Simulation summary

Calculations on KO12Sb3Zn4 [R3, no. 146] with G₀W₀@r2SCAN (with r2SCAN's spin-orbit coupling added) yield a calculated excess of the least direct gap over the band gap by G0W0 with spin-orbit coupling of 0.21 eV.